DFT results

crystal; symmetry; theory; result
Mg₆Ni₂Sn; Immm, orthorhombic; DFT (r2SCAN); resistivity times mean free path along worst axis 20.6 ×10⁻¹⁶ Ω m²
Hf3Cu5; P4/mmm; DFT (r2SCAN); resistivity times mean free path along worst axis 48.0 ×10⁻¹⁶ Ω m²
MnAgZn4; P4/mmm; DFT (r2SCAN); resistivity times mean free path along worst axis 13.2 ×10⁻¹⁶ Ω m²
La₆PtP₂Se₃; C2/m, monoclinic; r²SCAN+rVV10; "resistivity times mean free path along worst axis 55.9 ×10⁻¹⁶ Ω m²; spin polarisation of current 8 %"
Zr4ZnGa3; Pmm2; DFT (r2SCAN); resistivity times mean free path along worst axis 28.8 ×10⁻¹⁶ Ω m²
Ti₄RhC₂S; P6̄m2, hexagonal; DFT (r2SCAN); resistivity times mean free path along worst axis 58.1 ×10⁻¹⁶ Ω m²
La₆CuAl; I4/mmm, tetragonal; DFT (r2SCAN); resistivity times mean free path along worst axis 34.4 ×10⁻¹⁶ Ω m²
La2NiGa; P21/m; DFT (r2SCAN); resistivity times mean free path along worst axis 44.8 ×10⁻¹⁶ Ω m²
BiSn2Te3; Immm; r²SCAN+rVV10; resistivity times mean free path along worst axis 31.9 ×10⁻¹⁶ Ω m²
ScW₂Mn₉; C2, monoclinic; DFT (r2SCAN); resistivity times mean free path along worst axis 78.4 ×10⁻¹⁶ Ω m²
IrCuSn₄; I4₁/amd, tetragonal; DFT (r2SCAN); resistivity times mean free path along worst axis 18.7 ×10⁻¹⁶ Ω m²
Sc₄PdAgGa₂; R3̄m, rhombohedral; DFT (r2SCAN); resistivity times mean free path along worst axis 19.2 ×10⁻¹⁶ Ω m²
Ir₂GaAl₃; Pmc2₁, orthorhombic; DFT (r2SCAN); resistivity times mean free path along worst axis 32.6 ×10⁻¹⁶ Ω m²
SrCuGa2Si; Imm2; DFT (r2SCAN); resistivity times mean free path along worst axis 34.4 ×10⁻¹⁶ Ω m²
SrAg₇Al₅; Imm2, orthorhombic; DFT (r2SCAN); resistivity times mean free path along worst axis 26.3 ×10⁻¹⁶ Ω m²
Mn₃PdPt₄; Cmmm, orthorhombic; DFT (r2SCAN); "resistivity times mean free path along worst axis 18.0 ×10⁻¹⁶ Ω m²; spin polarisation of current 32 %"
Ca4Pt3Au; P4/mmm; DFT (r2SCAN); resistivity times mean free path along worst axis 22.2 ×10⁻¹⁶ Ω m²
MgTi2Pd9; P4/mmm; DFT (r2SCAN); resistivity times mean free path along worst axis 27.7 ×10⁻¹⁶ Ω m²
Sc₄GaSe₂S; P2/m, monoclinic; DFT (r2SCAN); resistivity times mean free path along worst axis 23.2 ×10⁻¹⁶ Ω m²
BaAgAu₄Sn₂; R3̄m, rhombohedral; DFT (r2SCAN); resistivity times mean free path along worst axis 186 ×10⁻¹⁶ Ω m²
Sr₂Ca₆Mn₈O₂₁; P1, triclinic; r²SCAN+U; "resistivity times mean free path along worst axis 131 ×10⁻¹⁶ Ω m²; spin polarisation of current 100 %"
Sr₂Pt₂In; C2/c, monoclinic; DFT (r2SCAN); resistivity times mean free path along worst axis 51.1 ×10⁻¹⁶ Ω m²
WNi₅Cu₂; I4/mmm, tetragonal; DFT (r2SCAN); resistivity times mean free path along worst axis 14.0 ×10⁻¹⁶ Ω m²
NiRu2IrAl4; R-3m; DFT (r2SCAN); resistivity times mean free path along worst axis 20.3 ×10⁻¹⁶ Ω m²